Within r²SCAN+rVV10, melt-quenched amorphous C-Si-O-H (28 at.% Si, 10 at.% O and 5 at.% H, balance C, 2.458 g/cm3) (remark: a learned potential made the glass) is found to have a pressure (p) of -0.4 GPa.